Computed values

Task: estimate the PET-MAD-S 1.6+D3(BJ) (machine-learned potential) result for At4Cd4Cl3F in No. 121.
Answer: minimum optical phonon frequency ω_min at the Γ point (imaginary modes negative) -72.56 cm^-1

Q: What does DFT-PBEsol give for Mg2Cd2ZnSe5 in Imm2?
A: The minimum optical phonon frequency ω_min at the Γ point (imaginary modes negative) is 37.01 cm^-1.

Task: estimate the PET-MAD-S 1.6 (machine-learned potential) result for NbPt2 in No. 71 (ε_biax = -1.6% in the (001) plane).
Answer: minimum optical phonon frequency ω_min at the Γ point (imaginary modes negative) 104.9 cm^-1

Q: What does DFT-PBEsol give for SrAgSi in P63/mmc?
A: The minimum optical phonon frequency ω_min at the Γ point (imaginary modes negative) is 68.28 cm^-1, the ρ_ab (phonon-limited, 300 K) is 24.16 micro-ohm cm, the c-axis electron-phonon resistivity at room temperature is 261.0 micro-ohm cm, the dimensionless electron–phonon coupling λ_el-ph is 0.514 and the mean free path of electrons at room temperature is 4.642 nm.

Q: What does DFT-PBEsol give for Cl6Na2RbRh in No. 146?
A: The minimum optical phonon frequency ω_min at the Γ point (imaginary modes negative) is 56.99 cm^-1.

Q: What does HSE12 give for GaYZn in No. 186?
A: The minimum optical phonon frequency ω_min at the Γ point (imaginary modes negative) is 113.5 cm^-1.

Task: estimate the PET-OMat-S (machine-learned potential) result for MAX-phase niobium gallium carbide.
Answer: minimum optical phonon frequency ω_min at the Γ point (imaginary modes negative) 79.08 cm^-1

Q: What does DFT-r2SCAN give for GeH6K2 in No. 164?
A: The minimum optical phonon frequency ω_min at the Γ point (imaginary modes negative) is 111.7 cm^-1, the mean electronic dielectric constant ε_∞ is 3.358 and the mean long-wavelength refractive index is 1.833.

Q: What does rigid-ion Morse (force field) give for delafossite CuO2Sc in No. 166 (+1.5% biaxial strain in (11-20), no Poisson relaxation)?
A: The minimum optical phonon frequency ω_min at the Γ point (imaginary modes negative) is 42.94 cm^-1.

Q: What does DFT-PBEsol give for Ag2CdSe4 in No. 88 (pressure: 2 GPa) (remark: doubtful: the cell's symmetry or starting geometry may have kept it from a lower structure)?
A: The minimum optical phonon frequency ω_min at the Γ point (imaginary modes negative) is 41.01 cm^-1.

Task: estimate the SevenNet-0 (machine-learned potential) result for BaNi3P2 in No. 12.
Answer: minimum optical phonon frequency ω_min at the Γ point (imaginary modes negative) 63.32 cm^-1

Q: What does DFT-r2SCAN give for CuAu-type copper indium diselenide?
A: The minimum optical phonon frequency ω_min at the Γ point (imaginary modes negative) is 53.05 cm^-1, the lattice thermal conductivity at room temperature, averaged over x, y and z is 7.950 W/(m K), the lattice thermal conductivity perpendicular to the c axis at room temperature is 8.224 W/(m K) and the κ_l,avg (300 K, no isotope scattering) is 8.009 W/(m K).
When CuInSe2 (I-42d) is measured, the thermal conductivity is 3.7 W/(m K) (298 K). When CuInSe2 (chalcopyrite, I-42d) is measured, the thermal conductivity is 3.7 W/(m K) (300 K).